Simulation summary

[r2SCAN] Ba4Pt2Au5 (P2/m): ρλ along the worst axis = 53.8 ×10⁻¹⁶ Ω m²
[r2SCAN] FeCuZn (Pbcm): ρλ along the worst axis = 39.8 ×10⁻¹⁶ Ω m²
[r2SCAN] BaCaZn (I4mm): ρλ along the worst axis = 31.9 ×10⁻¹⁶ Ω m², current spin polarisation P = 3 %
[r2SCAN] Ti8Cu3Ag (P4/mmm): ρλ along the worst axis = 34.9 ×10⁻¹⁶ Ω m²
[r2SCAN] Ir2GeSb (Pmc21): ρλ along the worst axis = 57.2 ×10⁻¹⁶ Ω m²
[r2SCAN] Sr3Zn2Ga4 (P-6m2): ρλ along the worst axis = 184 ×10⁻¹⁶ Ω m²
[r2SCAN] YSc2Au4Zn (R-3m): ρλ along the worst axis = 23.3 ×10⁻¹⁶ Ω m²
[r2SCAN] ZrTa2Ga (Cmcm): ρλ along the worst axis = 27.1 ×10⁻¹⁶ Ω m²
[r2SCAN] NpIr3B2 (P6/mmm): ρλ along the worst axis = 27.1 ×10⁻¹⁶ Ω m², current spin polarisation P = -6 %
[r2SCAN] Hf6MnFe5 (Immm): ρλ along the worst axis = 22.8 ×10⁻¹⁶ Ω m²
[r2SCAN] La2PdSn2 (C2/m): ρλ along the worst axis = 46.5 ×10⁻¹⁶ Ω m², current spin polarisation P = 16 %
[r2SCAN] TiAl2Si (I4/mmm): ρλ along the worst axis = 16.1 ×10⁻¹⁶ Ω m²
[r2SCAN] PtAuZn2 (I4/mmm): ρλ along the worst axis = 11.5 ×10⁻¹⁶ Ω m²
[r2SCAN] Sr3InSn3 (C2/m): ρλ along the worst axis = 114 ×10⁻¹⁶ Ω m²
[r2SCAN] SrPt2Sb2 (I4/mmm): ρλ along the worst axis = 16.7 ×10⁻¹⁶ Ω m²
[r2SCAN] Ti5VPd4 (P4/mmm): ρλ along the worst axis = 19.9 ×10⁻¹⁶ Ω m², current spin polarisation P = 25 %